Y2As4O9 (P-1, no. 2)
functional: DFT (r2SCAN)
remark: without LO-TO splitting
top zone-centre optical mode: 845 cm-1

HgZn5S5Se (P3m1), -2.4% uniaxial strain along [0001]
functional: DFT (r2SCAN)
median optical transition energy: 6.374 eV
strain energy Es: 4.631 meV atom⁻¹
uniaxial normal stress (compression negative): -2.784 GPa